GdMg₂ (No. 227) by r2SCAN+rVV10 -> magnetic moment per formula unit 0.00 μB
ScTeBr (No. 59) by rev-vdW-DF2 -> magnetic moment per formula unit 0.00 μB
Rb2CuSb (Cmcm) by r2SCAN+rVV10 -> magnetic moment per formula unit 0.00 μB
Ta₃SI₇ (No. 8) by r2SCAN+rVV10 -> magnetic moment per formula unit 0.00 μB
Fe₃NiGe₄ (No. 146) by r²SCAN -> magnetic moment per formula unit 2.02 μB
Cr₂B (No. 70) by GGA-PBE -> magnetic moment per formula unit 0.00 μB
MgY2Ni9 (R3m) by vdW-DF-cx -> magnetic moment per formula unit 0.13 μB
LiSn₂Te₃ (No. 15) by r²SCAN -> magnetic moment per formula unit 0.00 μB
Hf₃Zr (No. 194) by r²SCAN -> magnetic moment per formula unit 0.00 μB
ZrMoO5 (I4/mmm) by r2SCAN+rVV10 -> magnetic moment per formula unit 0.00 μB
beta-FeB (Pnma) by GGA-PBEsol -> magnetic moment per formula unit 1.11 μB
Na₂PdC₂ (No. 71) by r²SCAN -> magnetic moment per formula unit 0.00 μB
Ta₇Ni₆ (No. 166) by GGA-PBE -> magnetic moment per formula unit 0.00 μB
SrCePd₂Sn₄ (No. 38) by r²SCAN -> magnetic moment per formula unit 0.00 μB
LiRuO3 (P6322) by r²SCAN -> magnetic moment per formula unit 0.00 μB
NaBaOsH₇ (No. 20) by r²SCAN -> magnetic moment per formula unit 0.00 μB
LiSc₇Ta₄WC₉F₆ (No. 8) by r²SCAN -> magnetic moment per formula unit 0.00 μB
Na₄UTe₅ (No. 87) by r2SCAN+rVV10 -> magnetic moment per formula unit 0.00 μB
Na4HgCrO5 (Cmcm) by PBE+U (remark: another spin order may be lower) -> magnetic moment per formula unit 2.00 μB
Cr2Mn3Ga (P4/mmm) by r²SCAN -> magnetic moment per formula unit 4.90 μB
CrIrCo₂ (No. 63) by GGA-PBEsol -> magnetic moment per formula unit 0.55 μB
KIn2VN4 (P3121) by r²SCAN -> magnetic moment per formula unit 0.00 μB
RuCo (No. 221) by GGA-PBEsol (remark: another spin order may be lower) -> magnetic moment per formula unit 1.57 μB
Ca₂VO₄(O₂) (No. 14) by r2SCAN+U -> magnetic moment per formula unit 0.00 μB